Simulation summary

compound  symmetry  system  theory  volume [Å³ per atom]
K2AuCuS2  C2/m  -  r2SCAN  28.9
ScFe5  P6/mmm  -  PBEsol  12.8
ordered LiNi2As1.5P0.5  Amm2  -  PET-OMat-S (machine-learned potential)  14.9
AgCu4CoSn2  Pmm2  -1% biaxial strain in the (010) plane  r2SCAN  14.9